First-principles data

Calculations on monoclinic Co2Rh2Ru3 (C2/m, no. 12) with r²SCAN yield a magnetic moment per atom of 0.6 μB per atom.